Calculated properties

Compound, Symmetry, System, Functional, Remark, Defect formation energy at mid-gap [eV]
MgGa₂SnAs₄, I4̄2m, "vacant Ga site, under the most favorable growth conditions for the defect", r2SCAN+rVV10 with HSE06 band edges, further charges may be stable, 1.93
La3CuSiSe7, P63, "F on Se's site, site 6c at 0.11 0.58 0.73, in the growth that favours it most", r2SCAN+rVV10 with HSE06 band edges, -, 1.24
Ca3Al2N4, C2/c, "N vacancy, site 8f at 0.16 0.07 0.58, in the growth that favours it most", r2SCAN with HSE06 band edges, further charges may be stable, 1.18
AgAuTeSe₃, P2₁/m, "P-on-Se substitution, lattice site 2e (0.4, 0.25, 0.35), growth environment where the defect forms most readily", r2SCAN+rVV10 with HSE06 band edges, -, 1.19
CdI2-type ZrSe₂, -, "N-on-Se substitution, under the most favorable growth conditions for the defect", r2SCAN+rVV10 with HSE06 band edges, -, 0.90
LaSeF, P6₃/mmc, "N-on-Se substitution, under the most favorable growth conditions for the defect", r2SCAN with HSE06 band edges, -, 2.80
Be2SnSiAs4, I-4, "Be on Si's site, in the growth that favours it most", r2SCAN with HSE06 band edges, further charges may be stable, 0.23
brannerite-type ZnV₂O₆, -, "vacant O site, 4i site at (0.31, 0, 0.43), under the growth conditions most favorable for the defect", r2SCAN with HSE06 band edges, further charges may be stable, 0.21
CdC4N2H4Cl2, C2/m, "Cl vacancy, in equilibrium with the phases into which the crystal would decompose", r2SCAN+rVV10 with HSE06 band edges, further charges may be stable, 0.28
ZnBe₂Se₃, Cc, "Li-on-Be substitution, 4a site, fractional coordinates 0.0, 0.25, 0.5, growth limit where the defect forms most readily", r2SCAN with HSE06 band edges, -, -0.24
Zn₄TeSe₃, R3m, "antisite Te on the Se sublattice, 3a site, fractional coordinates 0, 0, 0.06, growth limit where the defect forms most readily", r2SCAN+rVV10 with HSE06 band edges, -, 0.03
KSi₂P₃, C2/c, "antisite Si on the P sublattice, 8f site at (0.13, 0.19, 0.32), most favorable growth conditions for the defect", r2SCAN with HSE06 band edges, -, 1.26
pyrite-type RuTe₂, -, "As-on-Te substitution, under the most favorable growth conditions for the defect", r2SCAN with HSE06 band edges, -, 1.17
KNaLaNbO₅, P4/nmm, "vacant Na site, under the most favorable growth conditions for the defect", r2SCAN with HSE06 band edges, -, 0.58
BaSrAg₂Te₂F₂, P4mm, "La-on-Ba substitution, under the most favorable growth conditions for the defect", r2SCAN with HSE06 band edges, further charges may be stable, 0.64
wadsleyite (Mg2SiO4), Imma, "Mg on Si's site, in the growth that favours it most", r2SCAN with HSE06 band edges, further charges may be stable, 1.29